formula & symmetry & method & remark & result \\
\hline
hexagonal RbAgTe & No. 194 & r2SCAN+rVV10 & - & hull distance 0.0 meV atom⁻¹; cohesive energy 2.91 eV atom⁻¹; ρ 5.32 g cm⁻³; DFT+SOC formation energy -0.741 eV atom⁻¹ \\
monoclinic Cd2PdNpO6 & No. 12 & r²SCAN & - & hull distance 29 meV atom⁻¹; cohesive energy 4.59 eV atom⁻¹; ρ 7.96 g cm⁻³; DFT+SOC formation energy -1.854 eV atom⁻¹ \\
trigonal CsCaScBr6 & No. 149 & r2SCAN+rVV10 & - & hull distance 45 meV atom⁻¹; cohesive energy 3.88 eV atom⁻¹; ρ 3.29 g cm⁻³ \\
rhombohedral PuZrF6 & No. 166 & r2SCAN+U & - & hull distance 162 meV atom⁻¹; ρ 4.18 g cm⁻³ \\
monoclinic CsK4ReO6 & No. 12 & r²SCAN & - & hull distance 15 meV atom⁻¹; cohesive energy 4.20 eV atom⁻¹; ρ 4.46 g cm⁻³; DFT+SOC formation energy -1.808 eV atom⁻¹ \\
rhombohedral Tl3MnIn3Br8 & No. 166 & r2SCAN+U+rVV10 & - & hull distance 72 meV atom⁻¹; ρ 4.98 g cm⁻³; DFT+SOC formation energy -0.827 eV atom⁻¹ \\
orthorhombic Si2H6S & No. 60 & r2SCAN+rVV10 & - & hull distance 0.0 meV atom⁻¹; cohesive energy 3.10 eV atom⁻¹; ρ 1.28 g cm⁻³ \\
monoclinic NaGaSeS & No. 9 & r2SCAN+rVV10 & - & hull distance 5 meV atom⁻¹; cohesive energy 3.55 eV atom⁻¹; ρ 3.58 g cm⁻³ \\
CsFe(SeO4)2 & P-3m1 & r2SCAN+U & - & hull distance 46 meV atom⁻¹; ρ 3.63 g cm⁻³ \\
triclinic C12H33F12N6NaO12Si2 & No. 2 & r2SCAN+rVV10 & - & hull distance 88 meV atom⁻¹; cohesive energy 4.43 eV atom⁻¹; ρ 1.97 g cm⁻³ \\
orthorhombic K2GaB5O10·4H2O & No. 20 & r²SCAN & - & hull distance 20 meV atom⁻¹; cohesive energy 5.05 eV atom⁻¹; ρ 2.20 g cm⁻³ \\
trigonal GdDyCu2O4 & No. 164 & r²SCAN & 4f levels left out & hull distance 25 meV atom⁻¹; ρ 6.78 g cm⁻³; net moment μ_net not counting the dysprosium 4f electrons 0.00 μB per formula unit \\
monoclinic CeFe2F8 & No. 8 & r2SCAN+U & - & hull distance 53 meV atom⁻¹; ρ 4.65 g cm⁻³ \\
CsHg2MnCl8 & P-1 & r2SCAN+U+rVV10 & - & hull distance 53 meV atom⁻¹; ρ 4.30 g cm⁻³; DFT+SOC formation energy -1.174 eV atom⁻¹ \\
monoclinic BaCuAs2O7 & No. 14 & r2SCAN+U & - & hull distance 0.0 meV atom⁻¹; ρ 4.80 g cm⁻³ \\
monoclinic AuSCl3 & No. 15 & r2SCAN+rVV10 & - & hull distance 87 meV atom⁻¹; cohesive energy 2.46 eV atom⁻¹; ρ 3.81 g cm⁻³; DFT+SOC formation energy -0.292 eV atom⁻¹ \\